compound & space group & method & result \\
\hline
Ba4Be4Ge19 & I-43m & DFT (r2SCAN) & volume of the unit cell 1145 Å³; number of atoms in the cell 54; volume per atom 21.20 Å³ \\
Co$_2$Ni$_2$SiGe$_3$ & Pm & DFT (LDA) & unit cell volume 97.54 Å³; number of formula units Z 1 \\